Calculated properties

Task: estimate the PBEsol result for orthorhombic Li₂SOH₂ (space group Pmn2₁, #31).
Answer: unit cell volume 129.0 Å³ and number of atoms in the cell 12

Task: estimate the r²SCAN+rVV10 result for KTlSnBr6 (space group P-31c).
Answer: unit cell volume (18 atoms) 653.9 Å³ and volume per atom 36.33 Å³